First-principles data

| Compound | Symmetry | System | Functional | Cleavage energy [J/m²] |
|---|---|---|---|---|
| ZrSe2I2 | C2/m | 2D form, 1 layer | r2SCAN+D3(BJ) | 0.2 |